DFT results

Calculations on MgS in F-43m with optB86b-vdW yield a volume of the conventional unit cell of 182.2 Å³, a number of formula units Z of 4 and a volume per atom of 22.78 Å³.